anhydrite (calcium sulphate), O self-interstitial (O_i), under the most favorable growth conditions for the defect
functional: r2SCAN with HSE06 band edges
formation energy at the VBM for charge state +1: 2.21 eV
formation energy at the VBM for charge state 0: 3.68 eV
formation energy at the VBM for charge state -1: 6.96 eV
formation energy at the VBM for charge state -2: 11.47 eV

C12H10CdN2O8 (P2/c), O vacancy, site 4g at 0.25 0.05 0.2, in equilibrium with the phases into which the crystal would decompose
functional: r2SCAN+rVV10 with HSE06 band edges
remark: Its formation energy is below zero at every Fermi level, so either the crystal takes up this defect in bulk, or a competing phase that would limit it isn't listed
formation energy at the VBM for charge state 0: -1.61 eV

LuMoNa2O8P (Ibca), O self-interstitial (O_i), under the most favorable growth conditions for the defect
functional: r2SCAN with HSE06 band edges
formation energy at the VBM for charge state +2: 0.17 eV
formation energy at the VBM for charge state +1: 0.65 eV
formation energy at the VBM for charge state 0: 2.16 eV
formation energy at the VBM for charge state -1: 5.45 eV
formation energy at the VBM for charge state -2: 8.93 eV

CuNaS3Zr (Cmcm), Nb substituting for Zr (NbZr), under the most favorable growth conditions for the defect
functional: r2SCAN with HSE06 band edges
formation energy at the VBM for charge state +1: -0.04 eV
formation energy at the VBM for charge state 0: 0.76 eV
formation energy at the VBM for charge state -1: 2.01 eV

3C-SiC (F-43m), Sb on C's site, in the growth that favours it most
functional: r2SCAN with HSE06 band edges
remark: further charges may be stable
formation energy at the VBM for charge state +1: 4.91 eV
formation energy at the VBM for charge state 0: 7.10 eV

tricalcium tungstate (R-3), Li substituting for Ca (LiCa), under the most favorable growth conditions for the defect
functional: r2SCAN with HSE06 band edges
formation energy at the VBM for charge state +1: 1.37 eV
formation energy at the VBM for charge state 0: 1.58 eV
formation energy at the VBM for charge state -1: 3.17 eV

C9H5N3 (P21/c), N vacancy, site 4e at 0.38 0.04 0.66, in equilibrium with the phases into which the crystal would decompose
functional: r2SCAN+rVV10 with HSE06 band edges
formation energy at the VBM for charge state +1: 0.87 eV
formation energy at the VBM for charge state 0: 0.90 eV
formation energy at the VBM for charge state -1: 3.04 eV

hafnium vanadate (Pa-3), N substituting for O (N_O), 4b position, fractional coordinates 0.5, 0.5, 0.5, optimal growth conditions for forming the defect
functional: r2SCAN with HSE06 band edges
formation energy at the VBM for charge state +1: 2.47 eV
formation energy at the VBM for charge state 0: 3.89 eV
formation energy at the VBM for charge state -1: 5.76 eV

Th3P4-type trizirconium tetranitride, N self-interstitial (N_i), chemical potentials set by the host's decomposition products
functional: r2SCAN with HSE06 band edges
remark: further charges may be stable
formation energy at the VBM for charge state +1: 3.21 eV
formation energy at the VBM for charge state 0: 3.80 eV
formation energy at the VBM for charge state -1: 4.46 eV

cubic dimagnesium stannide, Al substituting for Mg (AlMg), under the most favorable growth conditions for the defect
functional: r2SCAN with HSE06 band edges
formation energy at the VBM for charge state +1: 0.59 eV
formation energy at the VBM for charge state 0: 0.78 eV

BeMgP4Sn2 (I-4), C substituting for P (CP), under the most favorable growth conditions for the defect
functional: r2SCAN with HSE06 band edges
remark: further charges may be stable
formation energy at the VBM for charge state +1: 4.05 eV
formation energy at the VBM for charge state 0: 3.38 eV
formation energy at the VBM for charge state -1: 3.46 eV

CdKSb (P4/nmm), K antisite on the Cd site (KCd), under the most favorable growth conditions for the defect
functional: r2SCAN+rVV10 with HSE06 band edges
formation energy at the VBM for charge state 0: 1.01 eV
formation energy at the VBM for charge state -1: 1.04 eV

ordered Cd0.75Zn0.25Se (P-43m), In substituting for Cd (InCd), under the most favorable growth conditions for the defect
functional: r2SCAN+rVV10 with HSE06 band edges
formation energy at the VBM for charge state +1: -1.24 eV
formation energy at the VBM for charge state 0: 0.44 eV

Hf3Lu4O12 (P-1), Lu self-interstitial (Lu_i), under the most favorable growth conditions for the defect
functional: r2SCAN with HSE06 band edges
remark: further charges may be stable
formation energy at the VBM for charge state +3: -7.90 eV
formation energy at the VBM for charge state +2: -3.38 eV

Al4GeO8 (C2/m), Cl substituting for O (ClO), 4i site, fractional coordinates 0.44, 0, 0.08, growth regime where this defect forms most readily
functional: r2SCAN with HSE06 band edges
formation energy at the VBM for charge state +1: -0.98 eV
formation energy at the VBM for charge state -1: 8.81 eV

ordered MgBr0.5Cl1.5 (R-3m), Li substituting for Mg (LiMg), 3a (0, 0, 0), allowed μi giving the lowest defect ΔHf
functional: r2SCAN+rVV10 with HSE06 band edges
remark: further charges may be stable
formation energy at the VBM for charge state 0: 2.04 eV
formation energy at the VBM for charge state -1: 3.55 eV

monoclinic copper germanium sulphide (Cc), Ge antisite on the Cu site (GeCu), 4a (0.0, 0.25, 0.5), allowed μi giving the lowest defect ΔHf
functional: r2SCAN with HSE06 band edges
remark: further charges may be stable
formation energy at the VBM for charge state +2: 1.05 eV
formation energy at the VBM for charge state +1: 1.16 eV
formation energy at the VBM for charge state 0: 2.34 eV

CdCu2Se3SiTe (Cm), Cr substituting for Cu (CrCu), under the most favorable growth conditions for the defect
functional: r2SCAN with HSE06 band edges
formation energy at the VBM for charge state +1: 0.77 eV
formation energy at the VBM for charge state 0: 1.54 eV

zinc diselenite (Pbcn), vacancy on the O sublattice (VO), 8d site (0.2, 0.21, 0.16), in equilibrium with the host's decomposition products
functional: r2SCAN with HSE06 band edges
remark: further charges may be stable
formation energy at the VBM for charge state +2: -1.87 eV
formation energy at the VBM for charge state +1: -0.44 eV
formation energy at the VBM for charge state 0: 1.29 eV

BiSe3Y (P2_1/m), Se self-interstitial (Se_i), under the most favorable growth conditions for the defect
functional: r2SCAN+rVV10 with HSE06 band edges
remark: further charges may be stable
formation energy at the VBM for charge state -2: 4.04 eV

MgB9N (R-3m), C on N's site, in the growth that favours it most
functional: r2SCAN with HSE06 band edges
formation energy at the VBM for charge state +1: -0.07 eV
formation energy at the VBM for charge state 0: 0.25 eV
formation energy at the VBM for charge state -1: 1.89 eV

GeS7Sb4 (P2_1/m), Sb self-interstitial (Sb_i), under the most favorable growth conditions for the defect
functional: r2SCAN+rVV10 with HSE06 band edges
remark: further charges may be stable
formation energy at the VBM for charge state +2: 0.00 eV
formation energy at the VBM for charge state +1: 0.91 eV
formation energy at the VBM for charge state 0: 2.02 eV
formation energy at the VBM for charge state -1: 3.06 eV
formation energy at the VBM for charge state -2: 4.55 eV

Mg2HfO4 (C2/m), F on O's site, site 4i at 0.16 0 0.32, in the growth that favours it most
functional: r2SCAN with HSE06 band edges
remark: further charges may be stable
formation energy at the VBM for charge state +1: -3.99 eV
formation energy at the VBM for charge state -1: 7.02 eV

DyAl3Cl12 (P3112), interstitial H, in the growth that favours it most
functional: r2SCAN+rVV10 with HSE06 band edges
formation energy at the VBM for charge state +1: -0.70 eV
formation energy at the VBM for charge state 0: 3.12 eV
formation energy at the VBM for charge state -1: 5.12 eV